First-principles data

Calculations on Sr2Rh7P6 in P-421m, tetragonal with r2SCAN yield an ε2 at 0.5 eV excluding the intraband (Drude) term of 36, an ε2 at 0.75 eV excluding the intraband (Drude) term of 22, an ε2 at 1 eV excluding the intraband (Drude) term of 25, an ε2 at 1.25 eV excluding the intraband (Drude) term of 23, an ε2 at 1.5 eV excluding the intraband (Drude) term of 21 and an ε2 at 2 eV excluding the intraband (Drude) term of 21.

With HSE06, we obtain for aluminum replacing zinc (Al_Zn) in CdZn3S4 in P-43m, cubic a (0/+1) CTL above the VBM of 2.91 eV and a (0/+1) CTL below the CBM of 0.03 eV.

Calculations on Cs3RbCl4 in Cmmm, orthorhombic with r²SCAN+rVV10 yield a vibrational free energy at 50 K of 14 meV atom⁻¹, a vibrational free energy at 100 K of 4 meV atom⁻¹, a vibrational free energy at 200 K of -31 meV atom⁻¹, a vibrational free energy at 298 K of -78 meV atom⁻¹, a vibrational free energy at 600 K of -265 meV atom⁻¹ and a vibrational free energy at 1000 K of -575 meV atom⁻¹.

Calculations on La2ZnO2 in I4/mmm, tetragonal with PBEsol yield a basal-plane ρλ of 14.28 10⁻¹⁶ Ω m², a ν (Hill average) of 0.328, a longitudinal wave velocity of the polycrystalline aggregate of 3.833 km s⁻¹, a polycrystalline shear wave velocity of 1.938 km s⁻¹ and a Debye temperature ΘD from the average sound velocity of 233.7 K.

Calculations on mobile electrons in B1 yttrium phosphide with HSE06 + spin-orbit coupling yield a highest power factor normalised by the relaxation time at 300 K of 3.5 ×10¹⁰ W/(m K² s), a highest power factor normalised by the relaxation time at 600 K of 13 ×10¹⁰ W/(m K² s) and a highest power factor normalised by the relaxation time at 900 K of 27 ×10¹⁰ W/(m K² s).

Calculations on BeMg4S5 in R3m, rhombohedral with PBEsol yield a V/N of 20.8 Å³/atom.

Calculations on Sr16V8O31 in P1 with r²SCAN+U yield a mean atoms-in-molecules (AIM) charge on Sr of 1.58 e, a mean atoms-in-molecules (AIM) charge on V of 2.10 e and a mean atoms-in-molecules (AIM) charge on O of -1.36 e.

Calculations on PbDyCuSe3 in Pnma with r2SCAN yield a first moment of the normalized lead partial phonon density of states of 46 cm-1, a first moment of the normalized dysprosium partial phonon density of states of 100 cm-1, a first moment of the normalized copper partial phonon density of states of 112 cm-1 and a first moment of the normalized selenium partial phonon density of states of 134 cm-1.

With r2SCAN, we obtain for Pd2Pt12B5 in C2/m, monoclinic a mean atoms-in-molecules (AIM) charge on Pd of 0.05 e, a mean atoms-in-molecules (AIM) charge on Pt of -0.20 e and a mean atoms-in-molecules (AIM) charge on B of 0.46 e.

Calculations on Ti4VFe3 in P4/mmm, tetragonal with r2SCAN (remark: metallic, and in good metals electrons carry most of the heat) yield a Pugh ratio (K/G) of 1.81, a longitudinal acoustic velocity of 6.84 km s⁻¹, a transverse acoustic velocity of 3.85 km s⁻¹, an average speed of sound of 4.29 km s⁻¹, a θD of 537 K and a minimum lattice thermal conductivity of 1.4 W m⁻¹ K⁻¹.

With r2SCAN, we obtain for the (110) surface of Sr2Nb2O7 in Fd-3m a surface IP of 4.39 eV.

With r2SCAN, we obtain for AcPaNi2Si2 in P-3m1, trigonal a Fermi-level DOS projected onto Ac 6d orbitals (per eV per Ac atom) of 0.23, a Fermi-level DOS projected onto Ac 5f orbitals (per eV per Ac atom) of 0.041, a Fermi-level DOS projected onto Pa 6d orbitals (per eV per Pa atom) of 0.27, a Fermi-level DOS projected onto Pa 5f orbitals (per eV per Pa atom) of 0.53, a Fermi-level DOS projected onto Ni 3d orbitals (per eV per Ni atom) of 0.17 and a Fermi-level DOS projected onto Si 3p orbitals (per eV per Si atom) of 0.16.

Calculations on K2CdO2 in Pbcn, orthorhombic with r2SCAN yield an electron effective mass m* of 0.43 m_e.

With HSE12s, we obtain for KCuSe in Cmcm, orthorhombic a lowest zone-center optical phonon frequency (negative if imaginary) of 37.31 cm-1.

Calculations on Sr2HfSnO6 in Fm-3m, cubic with r2SCAN yield a position of the highest-frequency peak in the oxygen NQR spectrum of 0.698 MHz.

With HSE06, we obtain for lithium ditellurite in P21/c, monoclinic a theoretical smallest direct band-gap energy Eg,dir of 4.45 eV, a theoretical SOC-corrected band gap of 4.42 eV and a theoretical lowest direct energy gap with spin–orbit effects of 4.42 eV.

With r2SCAN, we obtain for the Er2RuIn (1 0 2) surface in P4/mmm, tetragonal (top layer Er, then RuIn) a surface energy of 1.29 J m⁻².

Calculations on CaAu2Ga2 in I4/mmm, tetragonal with r2SCAN yield an ε2 at 0.5 eV excluding the intraband (Drude) term of 56, an ε2 at 0.75 eV excluding the intraband (Drude) term of 30, an ε2 at 1 eV excluding the intraband (Drude) term of 23, an ε2 at 1.25 eV excluding the intraband (Drude) term of 31, an ε2 at 1.5 eV excluding the intraband (Drude) term of 23 and an ε2 at 2 eV excluding the intraband (Drude) term of 15.

With WC, we obtain for beta-MoSi2 in P6222 (-1.5% uniaxial strain along [11-20]) (remark: doubtful: the gap is so narrow that the bands may be crossed or inverted) a theoretical min. direct gap of 0.550 eV.

With HSE06, we obtain for Ba2PtSi in Amm2, orthorhombic a density of states within about 0.2 eV of the Fermi energy of 0.372 states/eV per atom.

Calculations on Zr4Fe3Ru in P4/mmm, tetragonal with r2SCAN yield an unscreened plasma frequency of 3.10 eV, a r.m.s. Fermi speed of 4.53 ×10⁵ m/s, a ρ·λ of 25.0 ×10⁻¹⁶ Ω m², an ωp,min of 2.30 eV, a maximum plasma energy ħω_p of 3.43 eV and a ρ × λ (best axis) of 20.5 ×10⁻¹⁶ Ω m².

Calculations on Fe0.68Co0.22B0.1 metallic glass with r2SCAN (remark: a learned potential made the glass; some cells are partly ordered; this method failed its lab check) yield a lattice component of the thermal conductivity at 300 K of 0.96 W m⁻¹ K⁻¹.

Calculations on a Pm-3m MgAg(111)/Pca21 CoAsS(010) junction with r²SCAN+rVV10 yield a minimum atom–atom distance between film and substrate of 2.33 Å and an interface dipole potential step ΔV of -1.68 eV.

Calculations on Ag3TaS4 in Pmn21, orthorhombic with r2SCAN yield a one-dimensional rms displacement of Ag atoms at 0 K of 0.060 Å, a one-dimensional rms displacement of Ta atoms at 0 K of 0.036 Å and a one-dimensional rms displacement of S atoms at 0 K of 0.058 Å.